{"compound": "CrCo2Ni2", "space_group": "C2/m, #12", "method": "PBEsol", "remark": "doubtful; another spin order may be lower", "net moment per formula unit [μB]": 2.37}
{"compound": "ZrTcSi", "space_group": "P-62m, #189", "method": "PBEsol", "magnetic moment per formula unit [μB]": 0.00}
{"compound": "OsO2", "space_group": "P42/mnm", "method": "vdW-DF3-opt2", "total spin moment [μB/formula unit]": 0.00}
{"compound": "PuSb", "space_group": "P63/mmc, #194", "method": "r2SCAN", "remark": "another spin order may be lower", "total magnetic moment [μB per formula unit]": 5.00}
{"compound": "Zn2AlCr3S8", "space_group": "R-3m, #166", "method": "r2SCAN", "total spin moment [μB per formula unit]": 0.00}
{"compound": "K2MoCl4", "space_group": "P4/mmm, #123", "method": "HSEsol", "total moment μ_tot [μB per formula unit]": 0.00}
{"compound": "Mg5MnS6", "space_group": "C2/m, #12", "method": "TASK", "remark": "other calculations of this phase find no net moment", "net magnetic moment [μB per formula unit]": 5.00}
{"compound": "wurtzite MgS", "method": "r2SCAN", "magnetic moment [μB/formula unit]": 0.00}
{"compound": "CsCoP", "space_group": "P4/nmm, #129", "method": "r2SCAN", "remark": "the magnetic order is undecided", "total magnetic moment [μB/formula unit]": 0.38}
{"compound": "MnFePtPd9", "space_group": "P3m1, #156", "method": "LAK", "remark": "another spin order may be lower", "net moment per formula unit [μB]": 10.86}
{"compound": "Au2Mn", "space_group": "I4/mmm", "method": "r2SCAN+SOC", "magnetic moment [μB per formula unit]": 4.21}
{"compound": "AlB2-type MnB2", "space_group": "P6/mmm, #191", "method": "MS-PBEl", "remark": "not the ground state", "magnetic moment [μB/formula unit]": 1.95}